DFT results

WHf2ZrS5Se3 in Pm, No. 6 by PBE+D3(BJ) → cell volume (12 atoms) 255.5 Å³